First-principles data

r2SCAN+SOC predicts that holes in antifluorite Mg2Ge (space group Fm-3m) (remark: The undoped crystal's own electrons and holes change the coefficient by 10 μV/K or more up to 10¹⁹ per cm³ at 600 K and up to 10²⁰ at 900 K, and the second set's often at heavier doping and lower temperature too. Those values, of which some even have their sign reversed, hang on the gap, and on giving electrons and holes the same relaxation time. r2SCAN usually makes a gap too narrow. HSE06 gives these bands a gap of 0.44 eV) has a max. power factor/τ (T = 300 K) of 15 ×10¹⁰ W/(m K² s), a max. power factor/τ (T = 600 K) of 47 ×10¹⁰ W/(m K² s) and a max. power factor/τ (T = 900 K) of 89 ×10¹⁰ W/(m K² s).
DFT (r2SCAN) predicts that tetragonal Li<sub>2</sub>Ti<sub>2</sub>CoRhSi<sub>2</sub> (space group P-4m2, #115) has an electron effective mass m<sub>n</sub>* (density of states) of 5.6 mₑ, a 300 K effective density of conduction-band states N<sub>C</sub> of 3.3e+20 cm^-3, an energy separation to the next conduction band of 0.00 eV, an effective mass of a hole (m*<sub>h</sub>) of 1.8 mₑ, a DOS effective mass m*<sub>DOS</sub> (holes) of 3.3 mₑ and a valence-band effective DOS at 300 K of 1.5e+20 cm^-3.
r2SCAN+rVV10 gives hexagonal La<sub>3</sub>TiSb<sub>5</sub> (space group P6<sub>3</sub>/mcm, #193) a mean net atomic charge of La from Bader analysis of 1.48 e, a mean net atomic charge of Ti from Bader analysis of 1.26 e and a mean net atomic charge of Sb from Bader analysis of -1.14 e.
DFT (r2SCAN) predicts that orthorhombic CuPS (space group Pnma, #62) has a theoretical density of 3.88 g/cm^3 and an E<sub>coh</sub> per atom of 3.63 eV atom⁻¹.